Simulation summary

| compound | space group | method | result |
|---|---|---|---|
| TiCr₃Ge₂C₂ | P3m1 | r²SCAN | ε″ (interband, 3 eV) 15; ε″ (interband, 5 eV) 11 |
| Sc₄Mg₃Co | P4/mmm | r²SCAN | spectral width of the indefinite-permittivity range 0.00 eV; interband ε_2 averaged over 800–2500 nm 32 |